DFT results

Sc4Pd2AuIn [R-3m] by r²SCAN => reflectance trough wavelength 440 nm, reflectivity at the bottom of the spectral dip 32 %
YZr4Ir5 [P4/mmm] by r²SCAN => reflectance trough wavelength 510 nm, reflectivity at the bottom of the spectral dip 36 %